At the r²SCAN level, AgZnAl₂ in C2/m shows a wavelength of the dip in reflectivity of 530 nm and a dip reflectance of 74 %.